{"formula": "trigonal C2Ga2TiZr3", "sg": "P3m1, no. 156", "xc": "HISS+SOC", "unit-cell volume [Å³]": 127.6, "number of formula units Z": 1, "volume per atom [Å³]": 15.94}
{"formula": "monoclinic As3Ga2In4P3", "sg": "Cm, no. 8", "xc": "PET-OMAD-S (machine-learned potential)", "cell volume [Å³]": 598.4, "number of atoms in the cell": 24}
{"formula": "tetragonal F2NbSe", "sg": "P4/mmm, no. 123", "xc": "r²SCAN+rVV10", "unit cell volume [Å³]": 315.5, "number of atoms in the cell": 16}
{"formula": "hexagonal As2BaTi", "sg": "P63/mmc, no. 194", "xc": "r²SCAN", "volume of the unit cell [Å³]": 197.3, "number of formula units Z": 2}